[r2SCANh] monoclinic Al35GaAs18P18 (space group Pm): cell volume V = 1553 Å³, number of formula units Z = 1
[r2SCAN] orthorhombic Pt4TiZr2Si4 (space group Immm): cell volume V = 352.8 Å³, number of formula units Z = 2
[r2SCAN] hexagonal Mo2V3B12 (space group P6/mmm): cell volume V (17 atoms) = 136.0 Å³, volume per atom = 8.000 Å³
[r2SCAN] Cu4MnTe3Se (space group Cm): cell volume V (Z = 2) = 402.3 Å³
[mBEEF] monoclinic CdMgSi2Sb2As2 (space group C2): cell volume V = 426.9 Å³, number of formula units Z = 2, volume per atom = 26.68 Å³
[r2SCAN] NaLaTi2O6 (space group Fm-3m): cell volume V = 465.4 Å³, number of formula units Z = 4
[MACE-MPA-0 (machine-learned potential)] trigonal ZnHgCdSe3 (space group P3m1): cell volume V (6 atoms) = 169.4 Å³, volume per atom = 28.23 Å³
[PBEsol] CdHgZn2Te4 (space group R3m): cell volume V (hexagonal axes) = 745.4 Å³, number of atoms in the cell = 24
[r2SCAN] SmNiC2 (space group Amm2): cell volume V = 102.0 Å³, number of atoms in the cell = 8, volume per atom = 12.75 Å³
[PBE0] hexagonal GaCr2C (space group P6_3/mmc): cell volume V = 96.96 Å³, number of atoms in the cell = 8
[LAK] L21 SnVFe2: cell volume V = 253.8 Å³, number of atoms in the cell = 16
[PBEsol] tetragonal Al2GaN3 (space group I-4m2): cell volume V = 129.3 Å³, number of atoms in the cell = 12
[PBEsol] chalcopyrite GaCuSe2: cell volume V = 344.4 Å³, number of atoms in the cell = 16
[r2SCAN+rVV10] orthorhombic Hg2PoTe (space group Pbam): cell volume V (16 atoms) = 551.7 Å³, volume per atom = 34.48 Å³
[MACE-MPA-0 (machine-learned potential)] orthorhombic Sn (space group Imma) (remark: doubtful): cell volume V (4 atoms) = 113.7 Å³
[r2SCAN] tetragonal BiLaOSe2 (space group P4/nmm): cell volume V (10 atoms) = 253.0 Å³
[r2SCAN+SOC] orthorhombic W5Ti3 (space group Pmm2): cell volume V = 129.6 Å³, number of formula units Z = 1
[r2SCAN] Ca2RuH6 (space group Fm-3m): cell volume V (Z = 4) = 371.2 Å³
[r2SCAN] cubic VCu3O4 (space group P-43n): cell volume V = 172.6 Å³, number of formula units Z = 2
[PBEsol] Co2PtNiSi4 (space group Pm): cell volume V = 99.14 Å³, number of atoms in the cell = 8
[r2SCAN] rhombohedral AlBiBa2O6 (space group R-3m): cell volume V (hexagonal axes) = 855.0 Å³, number of atoms in the cell = 60
[PBEsol] zinc-blende NbN (space group F-43m): cell volume V = 105.2 Å³, number of atoms in the cell = 8
[r2SCAN] Li3Ag2Zn4 (space group P-3m1): cell volume V = 132.6 Å³, number of formula units Z = 1, volume per atom = 14.73 Å³
[PBEsol] tetragonal InVTi2 (space group P4/mmm): cell volume V = 66.32 Å³, number of formula units Z = 1, volume per atom = 16.58 Å³